## SmAgUO5 in P21/c
r²SCAN results
unit cell volume: 481.0 Å³
number of formula units Z: 4

## Zr2Co in I4/mcm
SCAN+rVV10 results
volume of the conventional unit cell (12 atoms): 217.1 Å³
volume per atom: 18.10 Å³

## Li2MgPbS4 in I-4
BLYP results
unit cell volume (Z = 2): 392.7 Å³

## SrCo2Pb2 in I4/mmm
DFT-LDA results
unit cell volume: 210.6 Å³
number of formula units Z: 2

## Zn2Si2O3(BO3)2 in P21
r²SCAN+rVV10 results
unit-cell volume: 379.8 Å³
number of formula units Z: 2

## InBN2 in R3m
SCAN results
unit-cell volume (hexagonal axes): 126.4 Å³
number of formula units Z: 3

## Mg6TeS5 in Cm
r²SCAN+D3(BJ) results
volume of the unit cell: 598.4 Å³
number of atoms in the cell: 24

## Ca4PtGe3 in Pmm2
r²SCAN results
volume of the conventional unit cell: 197.1 Å³
number of formula units Z: 1

## BaTiV2O8 in C2/m
r²SCAN results
volume of the unit cell: 368.3 Å³
number of formula units Z: 2
volume per atom: 15.35 Å³

## Ca2CoPtN in P4/mmm
r²SCAN results
unit cell volume: 85.93 Å³
number of formula units Z: 1
volume per atom: 17.19 Å³

## TiSn2O4 in P42/mbc
r²SCAN results
cell volume V: 431.5 Å³
number of atoms in the cell: 28

## TlFe2Cl8 in C2/m
r²SCAN+U+rVV10 results
unit cell volume (22 atoms): 609.0 Å³

## V5Ge3 in I4/mcm
vdW-DF3-opt2 results
volume of the conventional unit cell (32 atoms): 434.9 Å³
volume per atom: 13.59 Å³

## AlB2As3 in Imm2
r²SCAN results
volume of the conventional unit cell: 198.0 Å³
number of formula units Z: 2

## AgInSe2 in R-3m
GGA-PBE results
cell volume V (hexagonal axes): 276.6 Å³
number of formula units Z: 3

## NaLiLuSbS4 in P2/m
HSE results
unit cell volume: 169.2 Å³
number of formula units Z: 1

## Ba2Cd2SeS3O16 in P1
MACE-MPA-0 (machine-learned potential) results
conventional cell volume: 349.3 Å³
number of formula units Z: 1

## Cr2ZrVO6 in R3
r²SCAN results
volume of the conventional unit cell (hexagonal axes): 319.5 Å³
number of formula units Z: 3

## Ba2Cd in I4/mmm
GGA-PBEsol results
unit cell volume (6 atoms): 262.8 Å³
volume per atom: 43.79 Å³

## Cd2ZnWO6 in P21/c
PET-MAD-S 1.6+D3(BJ) (machine-learned potential) results
unit cell volume (20 atoms): 226.3 Å³

## LaSrPdAg in Amm2
SevenNet-l3i5 (machine-learned potential) results
unit-cell volume: 230.5 Å³
number of formula units Z: 2
volume per atom: 28.81 Å³

## Pa2CoB10 in Pbam
r²SCAN results
cell volume V (26 atoms): 249.1 Å³

## Pd4Se in P-421c
MACE-MPA-0 (machine-learned potential) results
unit cell volume (Z = 2): 160.5 Å³

## ordered ZnPSe2.5S0.5 in P1
r²SCAN+D3(BJ) results
unit cell volume: 221.7 Å³
number of atoms in the cell: 10